DFT results

| formula | space group | system | theory | remark | result |
|---|---|---|---|---|---|
| MoEuO4F | No. 14 | at a temperature of 600 K | DFT (r2SCAN) | - | lattice thermal conductivity (κ_l) along [100] 1.3 W/m-K; lattice contribution to the b-axis thermal conductivity 1.2 W/m-K; lattice thermal conductivity along [001] 1.5 W/m-K |
| BaIn2Te4 | P4/nbm | at 600 K | r²SCAN+rVV10 | - | lattice thermal conductivity (κ_l) along [100] 0.66 W/m-K; lattice contribution to the b-axis thermal conductivity 0.66 W/m-K; lattice thermal conductivity along [001] 1.1 W/m-K |
| Gd3MnGaS7 | P63 | at 600 K | DFT (r2SCAN) | - | lattice heat conductivity 0.97 W/m-K; lattice thermal conductivity κ_l in the absence of isotopic disorder 0.98 W/m-K; polycrystalline lattice thermal conductivity (100 nm grain size) 0.81 W/m-K; lattice thermal diffusivity α_L 0.51 mm²/s; C_V/V 1.91 MJ/(m³ K); mode-heat-capacity-weighted average anharmonic linewidth as a percentage of frequency 5.3 |
| K2MgRuH6 | P-3m1 | at 300 K | DFT (r2SCAN) | - | lattice thermal conductivity (κ_l) along [100] 3.1 W/m-K; lattice contribution to the b-axis thermal conductivity 3.1 W/m-K; lattice thermal conductivity along [001] 14 W/m-K |
| AlSr3As3 | No. 64 | at a temperature of 600 K | r²SCAN+rVV10 | - | lattice heat conductivity 0.99 W/m-K; lattice thermal conductivity κ_l in the absence of isotopic disorder 0.99 W/m-K; polycrystalline lattice thermal conductivity (100 nm grain size) 0.82 W/m-K; lattice thermal diffusivity α_L 0.69 mm²/s; C_V/V 1.44 MJ/(m³ K); mode-heat-capacity-weighted average anharmonic linewidth as a percentage of frequency 3.2 |
| IrCa3N3 | No. 63 | at a temperature of 600 K | DFT (r2SCAN) | - | lattice thermal conductivity (κ_l) along [100] 2.6 W/m-K; lattice contribution to the b-axis thermal conductivity 2.6 W/m-K; lattice thermal conductivity along [001] 3.5 W/m-K |
| Ba2Ge | No. 62 | at a temperature of 300 K | DFT (r2SCAN) | - | lattice thermal conductivity (κ_l) along [100] 0.80 W/m-K; lattice contribution to the b-axis thermal conductivity 0.84 W/m-K; lattice thermal conductivity along [001] 0.83 W/m-K |
| RhInSr3O6 | No. 167 | at a temperature of 600 K | DFT (r2SCAN) | - | lattice thermal conductivity (κ_l) along [100] 2.4 W/m-K; lattice contribution to the b-axis thermal conductivity 2.4 W/m-K; lattice thermal conductivity along [001] 4.0 W/m-K |
| Al2Ga2GeO8 | No. 12 | at a temperature of 300 K | DFT (r2SCAN) | - | lattice heat conductivity 17 W/m-K; lattice thermal conductivity κ_l in the absence of isotopic disorder 17 W/m-K; polycrystalline lattice thermal conductivity (100 nm grain size) 9.6 W/m-K; lattice thermal diffusivity α_L 6.3 mm²/s; C_V/V 2.71 MJ/(m³ K); mode-heat-capacity-weighted average anharmonic linewidth as a percentage of frequency 1.3 |
| In5CuTe8 | No. 111 | at a temperature of 300 K | r²SCAN+rVV10 | - | lattice thermal conductivity (κ_l) along [100] 2.4 W/m-K; lattice contribution to the b-axis thermal conductivity 2.4 W/m-K; lattice thermal conductivity along [001] 2.1 W/m-K |
| AlGeO3 | No. 162 | at a temperature of 300 K | DFT (r2SCAN) | - | lattice heat conductivity 45 W/m-K; lattice thermal conductivity κ_l in the absence of isotopic disorder 46 W/m-K; polycrystalline lattice thermal conductivity (100 nm grain size) 17 W/m-K; lattice thermal diffusivity α_L 19 mm²/s; C_V/V 2.40 MJ/(m³ K); mode-heat-capacity-weighted average anharmonic linewidth as a percentage of frequency 0.59 |
| Sr3Si2P4 | C2/c | at 600 K | r²SCAN+rVV10 | - | lattice heat conductivity 1.8 W/m-K; lattice thermal conductivity κ_l in the absence of isotopic disorder 1.8 W/m-K; polycrystalline lattice thermal conductivity (100 nm grain size) 1.3 W/m-K; lattice thermal diffusivity α_L 1.1 mm²/s; C_V/V 1.62 MJ/(m³ K); mode-heat-capacity-weighted average anharmonic linewidth as a percentage of frequency 2.8 |
| La3CuGeSe7 | P63 | at 300 K | r²SCAN+rVV10 | - | lattice thermal conductivity (κ_l) along [100] 1.6 W/m-K; lattice contribution to the b-axis thermal conductivity 1.6 W/m-K; lattice thermal conductivity along [001] 2.0 W/m-K |
| CeRu4As12 | Im-3 | at 300 K | DFT (r2SCAN) | metallic, and in good metals electrons carry most of the heat; the lattice part leaves out scattering by electrons, so may be too high | lattice heat conductivity 6.5 W/m-K; lattice thermal conductivity κ_l in the absence of isotopic disorder 6.6 W/m-K; polycrystalline lattice thermal conductivity (100 nm grain size) 4.2 W/m-K; lattice thermal diffusivity α_L 3.1 mm²/s; C_V/V 2.11 MJ/(m³ K); mode-heat-capacity-weighted average anharmonic linewidth as a percentage of frequency 0.53 |
| Fe2Ba2LiN3 | No. 15 | at a temperature of 300 K | DFT (r2SCAN) | - | lattice thermal conductivity (κ_l) along [100] 3.7 W/m-K; lattice contribution to the b-axis thermal conductivity 3.2 W/m-K; lattice thermal conductivity along [001] 3.1 W/m-K |
| NaNd2OsO6 | P21/c | at 600 K | DFT (r2SCAN) | - | lattice heat conductivity 1.7 W/m-K; lattice thermal conductivity κ_l in the absence of isotopic disorder 1.7 W/m-K; polycrystalline lattice thermal conductivity (100 nm grain size) 1.5 W/m-K; lattice thermal diffusivity α_L 0.58 mm²/s; C_V/V 2.99 MJ/(m³ K); mode-heat-capacity-weighted average anharmonic linewidth as a percentage of frequency 6.3 |
| MnTaMoO6 | P42nm | at 600 K | r²SCAN+U | - | lattice thermal conductivity (κ_l) along [100] 2.8 W/m-K; lattice contribution to the b-axis thermal conductivity 2.8 W/m-K; lattice thermal conductivity along [001] 2.1 W/m-K |
| Bi2Sr3BaO | No. 107 | at a temperature of 300 K | r²SCAN+rVV10 | - | lattice thermal conductivity (κ_l) along [100] 3.2 W/m-K; lattice contribution to the b-axis thermal conductivity 3.2 W/m-K; lattice thermal conductivity along [001] 1.2 W/m-K |
| ZnMgSeS | No. 160 | at a temperature of 600 K | DFT (r2SCAN) | - | lattice thermal conductivity (κ_l) along [100] 8.1 W/m-K; lattice contribution to the b-axis thermal conductivity 8.1 W/m-K; lattice thermal conductivity along [001] 6.1 W/m-K |
| Bi2LuO4Br | No. 123 | at a temperature of 300 K | DFT (r2SCAN) | - | lattice heat conductivity 6.1 W/m-K; lattice thermal conductivity κ_l in the absence of isotopic disorder 6.1 W/m-K; polycrystalline lattice thermal conductivity (100 nm grain size) 4.4 W/m-K; lattice thermal diffusivity α_L 2.9 mm²/s; C_V/V 2.07 MJ/(m³ K); mode-heat-capacity-weighted average anharmonic linewidth as a percentage of frequency 3.0 |
| NiLi2O3 | No. 12 | at a temperature of 300 K | r²SCAN+U | - | lattice heat conductivity 12 W/m-K; lattice thermal conductivity κ_l in the absence of isotopic disorder 13 W/m-K; polycrystalline lattice thermal conductivity (100 nm grain size) 9.1 W/m-K; lattice thermal diffusivity α_L 3.4 mm²/s; C_V/V 3.70 MJ/(m³ K); mode-heat-capacity-weighted average anharmonic linewidth as a percentage of frequency 2.0 |
| BaGdCuTe3 | Cmcm | at 300 K | r²SCAN+rVV10 | - | lattice thermal conductivity (κ_l) along [100] 2.4 W/m-K; lattice contribution to the b-axis thermal conductivity 0.94 W/m-K; lattice thermal conductivity along [001] 1.3 W/m-K |
| Ba2SiN2 | No. 64 | at a temperature of 300 K | DFT (r2SCAN) | metallic, and in good metals electrons carry most of the heat; the lattice part leaves out scattering by electrons, so may be too high | lattice thermal conductivity (κ_l) along [100] 2.1 W/m-K; lattice contribution to the b-axis thermal conductivity 1.8 W/m-K; lattice thermal conductivity along [001] 1.4 W/m-K |
| PdLi2P2O7 | No. 74 | at a temperature of 600 K | DFT (r2SCAN) | - | lattice heat conductivity 2.4 W/m-K; lattice thermal conductivity κ_l in the absence of isotopic disorder 2.4 W/m-K; polycrystalline lattice thermal conductivity (100 nm grain size) 2.1 W/m-K; lattice thermal diffusivity α_L 0.83 mm²/s; C_V/V 2.88 MJ/(m³ K); mode-heat-capacity-weighted average anharmonic linewidth as a percentage of frequency 4.1 |
| isokite (CaMgPO4F) | - | at a temperature of 300 K | DFT (r2SCAN) | - | lattice heat conductivity 2.1 W/m-K; lattice thermal conductivity κ_l in the absence of isotopic disorder 2.1 W/m-K; polycrystalline lattice thermal conductivity (100 nm grain size) 2.0 W/m-K; lattice thermal diffusivity α_L 0.84 mm²/s; C_V/V 2.53 MJ/(m³ K); mode-heat-capacity-weighted average anharmonic linewidth as a percentage of frequency 7.0 |
| Mn3Sr2O8 | No. 12 | at a temperature of 600 K | r²SCAN+U | - | lattice thermal conductivity (κ_l) along [100] 4.7 W/m-K; lattice contribution to the b-axis thermal conductivity 5.3 W/m-K; lattice thermal conductivity along [001] 6.7 W/m-K |
| UCd2O5 | No. 15 | at a temperature of 300 K | DFT (r2SCAN) | - | lattice heat conductivity 1.4 W/m-K; lattice thermal conductivity κ_l in the absence of isotopic disorder 1.4 W/m-K; polycrystalline lattice thermal conductivity (100 nm grain size) 1.3 W/m-K; lattice thermal diffusivity α_L 0.61 mm²/s; C_V/V 2.36 MJ/(m³ K); mode-heat-capacity-weighted average anharmonic linewidth as a percentage of frequency 5.4 |
| Ca3MgFe2C6O18 | No. 2 | at a temperature of 600 K | r²SCAN+U | - | lattice thermal conductivity (κ_l) along [100] 2.5 W/m-K; lattice contribution to the b-axis thermal conductivity 2.4 W/m-K; lattice thermal conductivity along [001] 2.0 W/m-K |
| PtSi3As2 | No. 1 | at a temperature of 300 K | DFT (r2SCAN) | - | lattice thermal conductivity (κ_l) along [100] 24 W/m-K; lattice contribution to the b-axis thermal conductivity 26 W/m-K; lattice thermal conductivity along [001] 24 W/m-K |
| MnMgF5 | No. 2 | at a temperature of 300 K | r²SCAN+U | - | lattice heat conductivity 3.3 W/m-K; lattice thermal conductivity κ_l in the absence of isotopic disorder 3.3 W/m-K; polycrystalline lattice thermal conductivity (100 nm grain size) 2.9 W/m-K; lattice thermal diffusivity α_L 1.2 mm²/s; C_V/V 2.74 MJ/(m³ K); mode-heat-capacity-weighted average anharmonic linewidth as a percentage of frequency 4.1 |
| VSnCa2O6 | No. 14 | at a temperature of 600 K | r²SCAN+U | - | lattice heat conductivity 3.4 W/m-K; lattice thermal conductivity κ_l in the absence of isotopic disorder 3.4 W/m-K; polycrystalline lattice thermal conductivity (100 nm grain size) 2.9 W/m-K; lattice thermal diffusivity α_L 1.0 mm²/s; C_V/V 3.34 MJ/(m³ K); mode-heat-capacity-weighted average anharmonic linewidth as a percentage of frequency 4.6 |
| Zn3LaN3 | No. 194 | at a temperature of 300 K | DFT (r2SCAN) | - | lattice heat conductivity 3.1 W/m-K; lattice thermal conductivity κ_l in the absence of isotopic disorder 3.2 W/m-K; polycrystalline lattice thermal conductivity (100 nm grain size) 2.5 W/m-K; lattice thermal diffusivity α_L 1.2 mm²/s; C_V/V 2.63 MJ/(m³ K); mode-heat-capacity-weighted average anharmonic linewidth as a percentage of frequency 4.9 |